Computed values

1. CaLa2PtO6 in No. 14: DFT (r2SCAN) vibrational free energy (50 K) 57 meV/atom, vibrational free energy (100 K) 55 meV/atom, vibrational free energy (200 K) 44 meV/atom, vibrational free energy (298 K) 24 meV/atom, vibrational free energy (600 K) -74 meV/atom, vibrational free energy (1000 K) -260 meV/atom